Q: What does a fit to the RPA's screening (on r2SCAN's bands) give for pyrargyrite (silver orthothioantimonite)?
A: The reciprocal screening length is 1.29 Å⁻¹.

Task: estimate the a fit to the RPA's screening (on r2SCAN's bands) result for Al5As3Se3 (Cm, no. 8).
Answer: reciprocal screening length 1.17 Å⁻¹